Simulation summary

cubic CoMnSnTi (F-43m) | DFT (r2SCAN) | unit cell volume (16 atoms): 218.5 Å³
Ge5Se2I6 (C2/m) | rev-vdW-DF2 | unit cell volume (Z = 2): 810.2 Å³
rhombohedral Cs3IPt (R3c) | r²SCAN+rVV10 | unit cell volume (hexagonal axes, 30 atoms): 1535 Å³
tetragonal C5NbTa4 (I4/mmm) | optB88-vdW | unit cell volume (20 atoms): 225.5 Å³
tetragonal C5MoZr4 (I4/m) | DFT (r2SCAN) | unit cell volume (Z = 2): 248.0 Å³
Cd2SeTe (P2) | MACE-MPA-0 (machine-learned potential) | unit cell volume (12 atoms): 351.9 Å³
monoclinic Na3Ni2O6 (C2/m) | DFT (r2SCAN) | unit cell volume: 222.4 Å³ | number of atoms in the cell: 22 | volume per atom: 10.11 Å³
TaVCr4 (F-43m) | DFT (r2SCAN) | unit cell volume (24 atoms): 312.2 Å³
niccolite (AsNi) | r²SCAN+rVV10 | unit cell volume: 55.86 Å³ | number of atoms in the cell: 4
tetragonal F4LaO2Ta (I4/m) | r²SCAN+rVV10 | unit cell volume (Z = 8): 906.9 Å³
monoclinic GaSe4W (C2/m) | DFT (PBEsol) | unit cell volume: 506.0 Å³ | number of atoms in the cell: 24
cubic Laves phase Zn2Zr | DFT (r2SCAN) | unit cell volume: 395.4 Å³ | number of atoms in the cell: 24 | volume per atom: 16.47 Å³
orthorhombic AgNa2P (Cmcm) | DFT (r2SCAN) | unit cell volume: 343.4 Å³ | number of formula units Z: 4
tetragonal Li2MgSiTe4 (I-42m) | OFR2 | unit cell volume (16 atoms): 471.1 Å³
tetragonal Ga2MgSe4 (P-42m) | r²SCAN+D3(BJ) | unit cell volume (7 atoms): 174.1 Å³
monoclinic As2Be4CsP (C2/m) | DFT (r2SCAN) | unit cell volume (16 atoms): 288.7 Å³